Calculated properties

With r2SCAN+rVV10, we obtain for a CeO2(111)/hexagonal Si3N4(0001) stack a separation work of 3.02 J m⁻², a smallest cross-interface atomic separation of 1.66 Å and an interfacial dipole shift of -1.53 eV.